Computed values

1. Y₈Ir (No. 189): r2SCAN meta-GGA Drude plasma energy ħΩ_p 1.66 eV, rms band velocity at the Fermi level 1.95 ×10⁵ m/s, interconnect figure of merit ρλ 39.0 ×10⁻¹⁶ Ω m², lowest Drude plasma frequency 1.01 eV, highest plasma frequency ωp in any direction 2.49 eV, ρλ product along the best axis 18.3 ×10⁻¹⁶ Ω m²
2. HfBi (No. 59): r2SCAN+rVV10 400–700 nm absorption cross section per volume of a sphere in water in the small-particle limit 12 μm²/μm³, 700–1350 nm absorption cross section per volume of a sphere in water in the small-particle limit 5.2 μm²/μm³